Computed values

Fe8PtNi (P3m1) was studied in PET-OMat-S (machine-learned potential), where its unit cell volume (Z = 1) equals 115.7 Å³.

Within r2SCAN, Y3Co4 (Immm) is found to have a unit cell volume of 270.8 Å³ and a number of formula units Z of 2.

plutonium sulfide (PuS) (Fm-3m) was studied in PBEsol, where its unit cell volume (Z = 4) equals 166.6 Å³.

Within OFR2, the Mg-Al compound Mg2Al (Cmcm) is found to have a unit cell volume (Z = 4) of 236.2 Å³.

Within PET-MAD-S 1.6 (machine-learned potential), BaSeBr (Immm) is found to have a unit cell volume of 444.1 Å³ and a number of formula units Z of 4.

MoRe3S4Te4 (R3m) was studied in PBE, where its unit cell volume (hexagonal axes) equals 797.4 Å³ and its number of formula units Z equals 3.

yttrium niobium copper silicide (YNbCu2Si4) (P4mm) was studied in optB88-vdW, where its unit cell volume (Z = 1) equals 130.1 Å³ and its volume per atom equals 16.26 Å³.

Within revPBE, the Pd-Al compound Pd2Al (Pnma) is found to have a unit cell volume of 179.6 Å³ and a number of atoms in the cell of 12.